Computed values

| Crystal | Symmetry | System | Theory | Median group velocity v_g of the heat carriers in the direction of maximum thermal conductivity [km s⁻¹] | Median τ of heat-carrying phonons along the κ_max direction [ps] |
|---|---|---|---|---|---|
| Dy2OS2 | Pnma | at 300 K | DFT (r2SCAN) | 1.8 | 10 |
| Pt2SnO6 | #12 | evaluated at temperature T = 300 K | r²SCAN+rVV10 | 3.5 | 23 |